DFT results

Calculations on hole-type charge carriers in AuAgTe (C2/m) with HSE06+SOC yield an absolute Seebeck coefficient S(T = 300 K) at doping level N = 1e+18 cm⁻³ of 5 μV/K, an absolute Seebeck coefficient S(T = 300 K) at doping level N = 1e+19 cm⁻³ of 5 μV/K, an absolute Seebeck coefficient S(T = 300 K) at doping level N = 1e+20 cm⁻³ of 6 μV/K and an absolute Seebeck coefficient S(T = 300 K) at doping level N = 1e+21 cm⁻³ of 14 μV/K. Calculations on conduction-band electrons in Fe2P-type barium iodide with r2SCAN+SOC yield an absolute Seebeck coefficient S(T = 300 K) at doping level N = 1e+18 cm⁻³ of -415 μV/K, an absolute Seebeck coefficient S(T = 300 K) at doping level N = 1e+19 cm⁻³ of -223 μV/K and an absolute Seebeck coefficient S(T = 300 K) at doping level N = 1e+20 cm⁻³ of -73 μV/K. Calculations on hole-type charge carriers in C$_{12}$H$_{12}$CdCl$_{2}$N$_{2}$O$_{2}$ (P$\bar{1}$) with r2SCAN+SOC yield an absolute Seebeck coefficient S(T = 300 K) at doping level N = 1e+18 cm⁻³ of 681 μV/K, an absolute Seebeck coefficient S(T = 300 K) at doping level N = 1e+19 cm⁻³ of 483 μV/K, an absolute Seebeck coefficient S(T = 300 K) at doping level N = 1e+20 cm⁻³ of 286 μV/K and an absolute Seebeck coefficient S(T = 300 K) at doping level N = 1e+21 cm⁻³ of 102 μV/K. Calculations on hole-type charge carriers in Bi$_{2}$MgSr$_{2}$ (Cmc2$_{1}$) with HSE06+SOC yield an absolute Seebeck coefficient S(T = 300 K) at doping level N = 1e+18 cm⁻³ of 371 μV/K, an absolute Seebeck coefficient S(T = 300 K) at doping level N = 1e+19 cm⁻³ of 196 μV/K and an absolute Seebeck coefficient S(T = 300 K) at doping level N = 1e+20 cm⁻³ of 76 μV/K.